Calculated properties

tetragonal Ta2Ru5AlB2 (P4/mbm); r2SCAN; modulus of the aluminum nuclear quadrupole coupling e²Qq/h: 2.10 MHz; highest NQR transition frequency for Al: 0.631 MHz; principal component of the electric field gradient at the boron site: 0.19 ×10²¹ V/m²; η of the EFG at B: 0.53; modulus of the boron nuclear quadrupole coupling e²Qq/h: 0.191 MHz; highest NQR transition frequency for B: 0.100 MHz